At the HLE16 level, Al2Ca2Te5 (P-3m1, No. 164) shows a computed Eg^dir of 0.663 eV. According to hybrid DFT (HSE06), Ag2BiCl6K (R-3, No. 148) has a computed Eg^dir of 4.528 eV. At the hybrid DFT (HSE06) level, Ca2MgS3 (P-3m1, No. 164) shows a computed Eg^dir of 4.436 eV. According to r2SCANh, half-Heusler GeHfPt has a computed Eg^dir of 2.079 eV. At the PBEsol+U level, β-cristobalite AlO4P shows a computed Eg^dir of 5.462 eV. According to hybrid DFT (HSE06), B1 OSr (+2.25% uniaxial strain along [001], other dimensions held) has a computed Eg^dir of 4.832 eV. Experimentally, unstrained OSr (NaCl structure, Fm-3m) has a smallest direct gap of 5.79 eV (2 K, at X). According to DFT-PBEsol, ordered CaZn0.75Hg0.25As (P1, No. 1) has a computed Eg^dir of 0.764 eV. According to B3PW91, ordered Ga0.25In0.75P0.75As0.25 (Pm, No. 6) has a computed Eg^dir of 1.329 eV. According to HISS, α-HgS (+0.75% shear strain between [0001] and [1-100]) has a computed Eg^dir of 3.032 eV. Experiment gives unstrained HgS (cinnabar (alpha), P3121) a band gap of 2.1 eV (direct). According to HSE12s, a (100)-oriented surface of Pb3S2Se (P21/m, No. 11) (14.6 Å film) has a computed Eg^dir of 1.162 eV. At the r2SCAN+SOC level, PtSSe (C2/m) shows a computed Eg^dir of 1.137 eV. At the r2SCANh level, Al2BGaN4 (I-42m, No. 121) (-3% biaxial strain in the (001) plane) shows a computed Eg^dir of 4.581 eV.